Calculated properties

DFT (LDA) gives a neutral Al vacancy (site 1 of 2) in Al4CuNiCo2 [#38] (32-atom cell) a density of states within about 0.4 eV of the Fermi level of 0.554 states/eV per atom.

r2SCAN with spin–orbit coupling gives FeGeS [P21/c] (remark: The undoped crystal's own electrons and holes change the coefficient by 10 μV/K or more up to 10¹⁹ per cm³ at 600 K and up to 10²⁰ at 900 K, and the second set's often at heavier doping and lower temperature too. Those values, of which some even have their sign reversed, hang on the gap, and on giving electrons and holes the same relaxation time. r2SCAN usually makes a gap too narrow) a undoped Seebeck coefficient with scattering by density of states (300 K) of -782 μV/K, a undoped Seebeck coefficient with scattering by density of states (600 K) of -422 μV/K and a undoped Seebeck coefficient with scattering by density of states (900 K) of -288 μV/K.